First-principles data

tetragonal Ta4AlW5 (space group P4/mmm) by TPSS -> cell volume 164.4 Å³, number of atoms in the cell 10
trigonal La2LuScO6 (space group P3m1) by DFT (PBEsol) -> cell volume (10 atoms) 139.0 Å³
β-Ga2Se3 by HSE06 hybrid DFT -> cell volume (Z = 4) 509.6 Å³
zircon-type YVO4 by PET-OMat-S+D3(BJ) (machine-learned potential) -> cell volume (Z = 4) 324.0 Å³